Computed values

compound	symmetry	case	functional	magnetic moment [μB per atom]	expt.
Au2PdLi2	R-3m	-	r²SCAN	0.00	-
RhV3	Pm-3n	-	r²SCAN	0.00	-
TaCoN2	P63/mmc	-	r²SCAN	0.51	-
HgPbRb2Br6	Fm-3m	-	r2SCAN+rVV10	0.00	-
Al3CaGeS5	P-3m1	-	r²SCAN	0.00	-
LiMnO2	Pmmn	+1.5% biaxial strain in the (010) plane	HSE	0.00	-
Rh2MgLa	Fm-3m	-	r²SCAN	0.00	-
LiVCl3	P6322	-	PBE+U	0.00	-
InHgBaF7	P1	-	HSE	0.00	-
lithium ditungstate (Li2W2O7)	Imm2	-	GGA-PBE	0.00	-
SnMn3N	R-3m	-	LAK	0.00	SnMn3N (perovskite, Pm-3m): saturation moment per atom = 0.396 μB (ferromagnetic, per Mn atom)
ZrYS	P4/nmm	-	r²SCAN	0.15	-
tetragonal BaO2	I4/mmm	-	HSE	0.00	-
Pb2SrBa2O7	Cmc21	-	r²SCAN	0.00	-
Sn2InF5	P-1	-	r²SCAN	0.00	-
TcWNa2O6	C2/m	-	HSE	0.00	-
Tl3AuPd4Se2	I4/mmm	-	r2SCAN+rVV10	0.00	-
V4SnTe	I4mm	-	r²SCAN	0.00	-
MnTiO3	R3c	-	r²SCAN	0.00	-
Ba3Cu5O10	P-1	-	r²SCAN	0.00	-
Os3As2P4	P2/m	-	r²SCAN	0.00	-
Zn4Cs3Sb5O18	R32	-	r2SCAN+rVV10	0.00	-
PdTl2S2	Pbam	-	r2SCAN+rVV10	0.00	-
RbZn2As2H	P3m1	-	r²SCAN	0.00	-
AlZnBa2Ge2	P-6m2	-	GGA-PBE	0.00	-
VBaHO2	P4/mmm	-	r2SCAN+U+rVV10	0.00	-
GaCoO3	R3c	-	r2SCAN+rVV10	0.00	-
Al2Fe3Li5O10	Pm	-	r2SCAN+U	0.00	-
LuFeNi2B2	Cmmm	-	r²SCAN	0.00	-
Fe2MgF6	P-1	-	r2SCAN+U	0.44	-
Ga3Pd2NiLu3	P-62m	-	r²SCAN	0.00	-
SnPb2Cl6	P-62m	-	r2SCAN+rVV10	0.00	-